| compound | space group | case | theory | remark | result |
|---|---|---|---|---|---|
| orthorhombic MgZnS₂ | Pmc2₁ | iron-for-magnesium substitution | r2SCAN with HSE06 band edges | - | (0/1+) defect level above the top of the valence band 1.44 eV; (0/1+) defect level below the bottom of the conduction band 2.44 eV; (1−/0) defect level above the top of the valence band 3.48 eV; (1−/0) defect level below the bottom of the conduction band 0.40 eV |
| monoclinic CsKLaBiS₄ | P2/m | - | HSE | - | average distance from the S site to its 3 nearest neighbors 2.883 angstrom |
| orthorhombic BaSnGeSbAs | Pmm2 | - | HSE | - | calculated minimum direct energy gap 0.44 eV; calculated density 5.52 g/cm³; decomposition energy (negative if stable) 48 meV atom⁻¹ |
| orthorhombic La₂MnCo₂ | Immm | - | r²SCAN | - | Mn NQCC (absolute value) 61.6 MHz; position of the highest-frequency peak in the manganese NQR spectrum 18.2 MHz; EFG V_zz (Co) 3.06 ×10²¹ V/m²; (V_xx − V_yy)/V_zz at the Co site 0.69; Co NQCC (absolute value) 31.1 MHz; position of the highest-frequency peak in the cobalt NQR spectrum 6.33 MHz |
| orthorhombic ZnSc₆S₄ | Cmcm | - | r²SCAN | - | unscreened free-electron (Drude) plasma energy 2.54 eV; smallest eigenvalue of the unscreened plasma frequency tensor 2.19 eV; lowest bulk plasmon energy 18.05 eV; Q_LSP (−ε′/ε″) at 633 nm 0.56; solar absorptivity of the opaque material 45 %; luminous transmittance T_lum for a 10 nm thin film 47 % |
| hexagonal LiMg₂RuH₇ | P6₃/mmc | 99Ru Mössbauer spectrum | r²SCAN | - | Ru Mössbauer shift δ (w.r.t. Ru metal) -0.11 mm/s; ruthenium nuclear quadrupole coupling e²Qq 0.01 mm/s; EFG V_zz (Ru) 0.07 ×10²¹ V/m²; (V_xx − V_yy)/V_zz at the Ru site 0.00 |
| Sc3TiAs4 | Cmmm | - | r²SCAN | - | bare plasma frequency ω_pl 3.62 eV; root-mean-square Fermi velocity 5.59 ×10⁵ m/s; interconnect figure of merit ρλ 21.4 ×10⁻¹⁶ Ω m²; ω_p,min 3.43 eV; largest principal plasma frequency 3.73 eV; ρλ along the most favorable axis 20.4 ×10⁻¹⁶ Ω m² |
| Fd-3m ZrW2(111) on P-3m1 Ge2Sb2Te5(0001) | - | - | r2SCAN+rVV10 | - | shortest interfacial contact distance 2.70 angstrom; interface dipole 0.498 eV |
| V5Rh3 | P-4m2 | j: 0.9, double counting: fixed, bands: pbesol, kelvin: 600 | PBEsol+DMFT at 600 K with J = 0.9 eV and a fixed double counting, paramagnetic | - | PM-state E_gap (DMFT) 0.0 eV; m*/m_DFT from DMFT 1.52; electronic specific heat coefficient γ per formula unit from dynamical mean-field theory 44.7 mJ/(mol K²); largest long-lived local moment along one axis in paramagnetic DMFT 0.55 μB; largest equal-time local moment along one axis in DMFT 2.13 μB |
| cubic Ba₂CaRuO₆ | Fm-3m | - | r²SCAN | - | unscreened free-electron (Drude) plasma energy 1.33 eV; lowest bulk plasmon energy 0.69 eV; width of the transparency window above the plasmon 0.85 eV; solar absorptivity of the opaque material 78 %; luminous transmittance T_lum for a 10 nm thin film 61 %; average imaginary part of the interband relative permittivity (800–2500 nm) 0.44 |
| trigonal RbNiIO₆ | P312 | temperature: 300, grain: 50 | Boltzmann equation in PET-MAD, on a structure that the potential relaxed and DFT didn't | - | κ_C/(κ_P + κ_C) at 300 K (phonon BTE, ML potential) 1.66 %; MLIP-BTE ratio of four-phonon to total scattering for heat-conducting modes at T = 300 K 7.3 %; Λ_50 at 300 K (phonon BTE, MLIP) 19.0 nm; 300 K lattice thermal conductivity (LTC) along a from the Peierls–Boltzmann equation using a machine-learned potential 10.62 W/m-K; lattice contribution to the thermal conductivity along b at 300 K (Boltzmann transport, ML interatomic potential) 10.62 W/m-K; lattice thermal conductivity along [001] at 300 K obtained by solving the BTE with MLIP force constants 1.58 W/m-K |
| hexagonal MgAuAs | P6₃/mmc | - | r²SCAN | - | cell volume per atom 19.8 Å^3/atom |
| BaI₂ (100)/LiBr (100) heterojunction | - | - | r2SCAN+rVV10 with HSE06 band edges | - | valence-band offset (BaI₂ minus LiBr) 1.05 eV; conduction-band offset (BaI₂ minus LiBr) -1.19 eV |
| triclinic La₄Bi₂O₉ | P1 | absolute temperature 300 K | r²SCAN | - | median free path of the heat carriers 23 nm; median velocity of the phonons responsible for heat conduction 1.8 km s⁻¹; thermal-conductivity-weighted median phonon lifetime 11 ps |
| trigonal Cs₂LiAgF₆ | P-3m1 | - | r²SCAN | - | calculated minimum direct energy gap 2.43 eV |
| Li2IrCuH6 | P-3m1 | - | r²SCAN | - | Ir 5d PDOS per atom integrated over occupied states 8.2; occupied Ir 5d band center relative to the valence band maximum -3.73 eV; Cu 3d PDOS per atom integrated over occupied states 9.8; occupied Cu 3d band center relative to the valence band maximum -1.47 eV; H 1s PDOS per atom integrated over occupied states 1.3; occupied H 1s band center relative to the valence band maximum -5.01 eV |
| rhombohedral bismuth triiodide | R-3 | nickel-for-bismuth substitution | DD-RSH-CAM | - | (1−/0) defect level above the top of the valence band 0.08 eV; (1−/0) defect level below the bottom of the conduction band 3.43 eV |
| NbPd₃/6H-SiC (000-1) metal-semiconductor junction | - | - | r²SCAN | - | interface energy 1.38 J/m² |
| RbNaMgCl4 | P21/m | - | r2SCAN+rVV10 | - | heat of formation -2.18 eV per atom |
| monoclinic CsCdInI₄ | P2₁/m | - | r2SCAN+rVV10 | - | energy above the hull (EAH) 28 meV atom⁻¹; E_coh per atom 2.46 eV per atom; calculated density 4.75 g/cm³; spin-orbit-corrected formation energy per atom -0.935 eV per atom |
| orthorhombic Y₃Ru₄Si₁₂ | Cmce | neutral silicon vacancy, lattice site 8d, (x, y, z) = (0.29, 0, 0), μ_Si at the Si-rich limit | r²SCAN | - | defect formation energy 0.92 eV |
| monoclinic ZnInGeAs₃ | Cm | - | HSE06+SOC | - | intrinsic carrier concentration n_i at T = 300 K 6.4e+15 cm^-3; intrinsic carrier concentration n_i at T = 600 K 3.8e+17 cm^-3; intrinsic carrier concentration n_i at T = 900 K 2.8e+18 cm^-3 |
| rhombohedral BaAl₂HfO₆ | R32 | - | GGA-PBEsol | - | heat of formation -3.02 eV per atom |
| triclinic CdAu₂SnS₄ | P-1 | temperature: 300 | HSE | - | component of the lattice thermal conductivity tensor along c at 300 K (DFT-HSE06, BTE) 2.59 W/m-K |
| hexagonal cesium dithionate (Cs₂S₂O₆) | P6₃mc | - | r²SCAN | signs depend on the cell's orientation | linear electro-optic coefficient r13 -1.43 pm/V; linear electro-optic coefficient r51 -0.43 pm/V; linear electro-optic coefficient r33 0.40 pm/V |
| monoclinic manganese(III) sulfate (Mn₂(SO₄)₃) | C2/c | - | r2SCAN+U shifted to the HSE06 gap | - | direct absorption edge (α = 1 μm⁻¹) 2.98 eV; calculated absorption onset relative to the band gap 0.15 eV; direct absorption edge (α = 10 μm⁻¹) 3.19 eV; direct optical absorption coefficient α at λ = 589 nm 0.00 per μm; photovoltaic efficiency limit of a 0.5 μm film from direct optical transitions 4.8 % |
| orthorhombic Mg₂Au₃Zn₅ | Cmc2₁ | - | r²SCAN | - | 5d-projected local density of states at the Fermi level per eV per gold atom 0.038; 3d-projected local density of states at the Fermi level per eV per zinc atom 0.004 |
| La2TiS5 | Pnma | at 300 K | r²SCAN | - | force from third-order IFCs as % of that from second-order IFCs at classical thermal displacements 15; percent of heat-carrying phonon scattering due to four-phonon processes 4; Wigner coherence term as a percentage of total κ_L 13 |
| hexagonal C (0001) with a VB₂ (10-12) overlayer | - | - | r2SCAN+rVV10 | - | ideal work of separation (W_sep) 1.14 J/m²; shortest interfacial contact distance 2.25 angstrom; work function difference (VB₂ minus C) -0.48 eV |
| orthorhombic Ca₂MgPd₂ | Immm | - | r²SCAN | - | SC transition temperature (mu star = 0.10) 0.00 K; SC transition temperature (mu star = 0.16) 0.00 K |
| orthorhombic Sr₃AsN(100) surface | Pnma | terminated by 2 Sr, with As beneath, from the bulk band edges | HSE | The ionisation energy lies outside the usual range, so it may be wrong | surface IP 1.89 eV |
| Hf3Au2Ga4 | C2/m | - | r²SCAN | - | imaginary part of the interband dielectric function at 3 eV 17; imaginary part of the interband dielectric function at 5 eV 12 |